Compound, Space group, System, Theory, MFA Néel temperature from force-theorem J_ij [K]
KPdCrF6, R-3m, transition: Néel, "PBE force theorem, mean field", 747